Computed values

intermetallic K2LiGaBi2 [Ibam] / r2SCAN+rVV10 / mean Bader charge on potassium atoms: 0.74 e / mean Bader charge on lithium atoms: 0.86 e / mean Bader charge on gallium atoms: 0.20 e / mean Bader charge on bismuth atoms: -1.27 e
LaAlO3 [Cmcm], Al vacancy, site 4c at 0 0.41 0.25, in the growth that favours it most / r2SCAN with HSE06 band edges / defect formation energy at the valence band maximum (q = +3): 0.73 eV / defect formation energy at the valence band maximum (q = +2): 1.62 eV / defect formation energy at the valence band maximum (q = +1): 2.99 eV / defect formation energy at the valence band maximum (q = 0): 5.20 eV / defect formation energy at the valence band maximum (q = -1): 7.17 eV / defect formation energy at the valence band maximum (q = -2): 8.86 eV
LaAs2P3 [P2_1/m] / r2SCAN meta-GGA / square root of the per-axis mean-square displacement (MSD) of La at 0 K: 0.040 Å / square root of the per-axis mean-square displacement (MSD) of As at 0 K: 0.047 Å / square root of the per-axis mean-square displacement (MSD) of P at 0 K: 0.051 Å
intermetallic FeIrNi [I4mm] / DFT (PBEsol) / softest optical mode frequency at q = 0 (negative if unstable): 148.5 cm-1
intermetallic Ti3Ta2Co2 [C2/m] / r2SCAN meta-GGA / magnitude of e²qQ/h at the Co site: 50.7 MHz / Co NQR frequency ν_NQR (highest line): 9.69 MHz
indium vanadium oxide (InVO4) [Cmcm] / DFT (PBEsol) / B_0: 82 GPa; vs experiment: bulk modulus = 69 GPa (CrVO4-type)
tungsten aluminum selenide (W4AlSe8) [F-43m], (001) surface plane, 5.1 Å thick / HSE03 (remark: doubtful: it includes the strain energy of another functional's geometry) / surface energy: 0.33 J/m^2
MgNiSnO(PO4)2 [Pnma] / HSE06 hybrid DFT / max. abs. magnetic moment per Ni atom (within atomic spheres): 1.74 μ_B